Formula  Space group  Case  Theory  Remark  Result
Ba2Ca(HPO4)2(H2PO4)2  P21/c  (011) surface, ending in H (out of BaHO2) over BaO2 (out of BaHO2) and HO, from the bulk band edges  DFT-HSE06  -  surface electron affinity 0.1 eV
FeNiSi  Pnma  -  DFT-PBEsol  -  formation enthalpy -0.4 eV per atom
zinc-blende CdS  F-43m  Cl on S's site, in the growth that favours it most  r2SCAN with HSE06 band edges  further charges may be stable  ΔHf (EF = E_VBM + Eg/2) -0.32 eV
Fm-3m Ag(110) on R-3m BaTiF6(11-20)  -  -  r2SCAN+rVV10  -  shortest film–substrate distance 2.52 Å; interfacial dipole energy -0.465 eV
Ni  -  tungsten at a substitutional site, 1-in-27 replacement  DFT-PBEsol  -  spin polarization P close to the Fermi level -48.19 %; maximum local spin moment 0.615 Bohr magnetons
Sr4HfSb4  P-43n  temperature: 300  r2SCAN+rVV10  -  maximum directional lattice thermal conductivity at 300 K from the Boltzmann transport equation with r2SCAN 1.13 W/m·K; average LTC at 300 K excluding isotope scattering, from r2SCAN Boltzmann transport calculations 1.13 W/m·K; four-phonon scattering rate of heat-carrying phonons normalized to their total rate at 300 K (Boltzmann equation, r2SCAN functional) 4.2 %; mean free path above which phonons carry half of the heat at 300 K (Boltzmann transport, r²SCAN) 73.6 nm; κL along a at 300 K (BTE, r2SCAN) 1.13 W/m·K; phonon thermal conductivity along b at 300 K from r²SCAN Boltzmann transport calculations 1.13 W/m·K
P4/nmm SrHCl (001) deposited on Fm-3m PbS (100)  -  -  r2SCAN+rVV10  -  ideal work of separation 0.461 J/m^2; shortest film–substrate distance 2.92 Å; interfacial dipole energy 0.333 eV
Fr2AcAgCl6  Fm-3m  -  r2SCAN+rVV10  -  DOS-weighted average of E − E_VBM over occupied Cl 3p states -2.42 eV
Ag3Cu3P2S8  P1  -  DFT-HSE06  -  cell volume per atom 20 Å^3/atom
InAlSb2  R3m  indium vacancy, defect formation energy minimized over growth conditions  r2SCAN+rVV10 with HSE06 band edges  further charges may be stable  ΔEf(q = -2) with the Fermi energy at the VBM 2.82 eV; ΔEf(q = -3) with the Fermi energy at the VBM 3.44 eV
CuZnBr4  I-4  -  r2SCAN+rVV10  -  ΔE_hull 57 meV per atom; cohesive energy (E_coh) 2.62 eV per atom; ρ 4.36 g/cc
Cs2ZrBr5I  I4mm  +1.6% biaxial strain in the (100) plane, other dimensions held  DFT (LDA)  -  calculated minimum direct energy gap 2.265 eV
BaCoOS  Cmcm  -  DFT-r2SCAN  -  conduction-band density-of-states effective mass 5.4 m_0; Nc at 300 K 3.1e+20 per cm³; energy offset of the next same-spin conduction band 0.00 eV; effective mass of a hole (m*h) 4.8 m_0; DOS effective mass m*_DOS (holes) 6.4 m_0; 300 K effective density of valence-band states NV 4e+20 per cm³
rock-salt HoBi  -  -  DFT-HSE06  -  S (undoped, 300 K) -5 μV K⁻¹; S (undoped, 600 K) -10 μV K⁻¹; S (undoped, 900 K) -14 μV K⁻¹
Ta3MnIr4  Cmmm  -  DFT-PBEsol  -  calculated band gap Eg 0.0 eV
Rb2KTeH  P4/mmm  ε_[100] = +1%, uniaxial  DD-PBE0  -  calculated band gap Eg 4.1 eV
CsNa2Ge17  Fd-3m  -  DFT-r2SCAN  -  CIELAB lightness L* 69; CIELAB a* -4; b* coordinate in CIELAB colour space -8; chroma (C*ab) 9
InOF  Fddd  -  GW (G0W0 from r2SCAN)  -  calculated smallest direct gap 3.73 eV; QP renormalization factor Z_VBM 0.77; QP weight at the CBM 0.85; calculated energy gap including spin-orbit interaction 3.73 eV; calculated minimum direct band gap with spin-orbit coupling 3.73 eV
ScGeO  P4/nmm  -  DFT-r2SCAN  -  Sc 3d PDOS at EF (states/eV/Sc atom) 0.13; Ge 4s PDOS at EF (states/eV/Ge atom) 0.046; Ge 4p PDOS at EF (states/eV/Ge atom) 0.32; O 2p PDOS at EF (states/eV/O atom) 0.017
Na3NpO4(OH)2·6H2O  C2/c  -  r2SCAN+rVV10  -  K0 36 GPa
Mn5Co6Sb  Immm  -  DFT-r2SCAN  -  magnetization M 1.8 μB per atom
Pd6Tl2H  P4/mmm  -  r2SCAN+DMFT at 600 K with a fixed double counting  -  smaller of the magnetic-ion shares of the valence and conduction band edge states in DMFT, taken as 0 when no gap exists or a wide band sets it 0.00 %
Au2Sb3  R-3m  -  r2SCAN+rVV10  -  CIELAB lightness L* 94; CIELAB a* 0.00; b* coordinate in CIELAB colour space 1; chroma (C*ab) 1
Li2BaCrO4  I-42m  spins up-down-up-down  DFT-HSE06  -  magnetization M 0.0 μB per atom